Formula & Symmetry & Functional & Remark & Result \\
\hline
CsHgCl3 & P6_3/mmc & r²SCAN & - & unit cell volume 314.3 Å³; number of atoms in the cell 10 \\
Sb2Al3PAs4 & Imm2 & MACE-MPA-0 (machine-learned potential) & - & unit cell volume 524.0 Å³; number of atoms in the cell 20 \\
HfGe3S2Se6 & Pm & HSE06+D3(BJ) & - & unit cell volume 260.7 Å³; number of formula units Z 1 \\
Ca3InO & Pm-3m & LDA & - & unit cell volume 107.2 Å³; number of formula units Z 1; volume per atom 21.45 Å³ \\
Ag6TcCl12 & R-3 & r2SCAN+rVV10 & - & unit cell volume (hexagonal axes) 1299 Å³; number of atoms in the cell 57 \\
SnGeN2 & P6_3/mmc & r²SCAN & - & unit cell volume 108.3 Å³; number of formula units Z 2 \\
GeTiO4 & Pmc21 & PET-OMAD-S (machine-learned potential) & - & unit cell volume 164.1 Å³; number of formula units Z 2 \\
CaGa2Al2 & Imm2 & MACE-MPA-0 (machine-learned potential) & - & unit cell volume 203.3 Å³; number of atoms in the cell 10 \\
Tl2GaAlTe4 & I-42m & r²SCAN & - & unit cell volume (16 atoms) 510.4 Å³ \\
La2Ni2Rh & Immm & r²SCAN & - & unit cell volume 195.5 Å³; number of formula units Z 2; volume per atom 19.55 Å³ \\
L12 TaRh3 & Pm-3m & r²SCAN & - & unit cell volume 57.97 Å³; number of formula units Z 1; volume per atom 14.49 Å³ \\
delta1-MoN & - & PW91 & - & unit cell volume (Z = 1) 20.31 Å³; volume per atom 10.16 Å³ \\
CdGe4Se5 & I4/mmm & HSE06 & - & unit cell volume 447.1 Å³; number of formula units Z 2 \\
V7Fe & I4/mmm & MACE-MPA-0 (machine-learned potential) & - & unit cell volume 207.0 Å³; number of atoms in the cell 16 \\
AuSn5Ge & P3m1 & r²SCAN & - & unit cell volume 2289 Å³; number of atoms in the cell 77; volume per atom 29.73 Å³ \\
Pb4S2TeSe & Pm & LDA & - & unit cell volume 221.6 Å³; number of formula units Z 1 \\
rock-salt YBi & Fm-3m & PBE & - & unit cell volume (8 atoms) 253.2 Å³; volume per atom 31.65 Å³ \\
CaBi2 & Cmcm & PBEsol & - & unit cell volume 358.2 Å³; number of atoms in the cell 12 \\
Ga2AlTe4 & I-42m & r²SCAN & doubtful: it relaxed to a cell whose proportions differ from the given one's by over 8% & unit cell volume (Z = 2) 454.6 Å³; volume per atom 32.47 Å³ \\
Np2BrCl8 & C2/m & r2SCAN+rVV10 & - & unit cell volume (Z = 2) 709.1 Å³ \\
TiV5 & Cmmm & BEEF-vdW & - & unit cell volume (12 atoms) 168.6 Å³; volume per atom 14.05 Å³ \\
Pd3In2Sn3 & R-3m & r2SCAN+rVV10 & - & unit cell volume (hexagonal axes, 24 atoms) 484.1 Å³; volume per atom 20.17 Å³ \\
HfGeSi2O8 & Pm & MACE-MPA-0 (machine-learned potential) & - & unit cell volume (Z = 1) 114.1 Å³ \\
Fe3Si & Pm-3m & PBE & - & unit cell volume (Z = 1) 46.01 Å³ \\
Y3Mg3RhCuAu & P-6 & r²SCAN & - & unit cell volume 193.6 Å³; number of atoms in the cell 9 \\
Pb2ZnSTe2 & P3m1 & PBE & - & unit cell volume (Z = 1) 216.3 Å³ \\
Ag2Al5 & C2/m & HISS & - & unit cell volume (14 atoms) 234.8 Å³ \\
Mg2VPN4 & Fmm2 & PBEsol & - & unit cell volume (32 atoms) 353.1 Å³ \\
BaSn2S2 & P-3m1 & r2SCAN+rVV10 & - & unit cell volume (5 atoms) 171.8 Å³ \\
Ti2InN3 & P-3m1 & SevenNet-0 (machine-learned potential) & - & unit cell volume (6 atoms) 63.95 Å³; volume per atom 10.66 Å³ \\
MgCdTe2 & R3m & PBE & - & unit cell volume (hexagonal axes) 421.7 Å³; number of formula units Z 3 \\
NaLi2TlTe3 & P4/mmm & PBEsol & - & unit cell volume 221.6 Å³; number of atoms in the cell 7 \\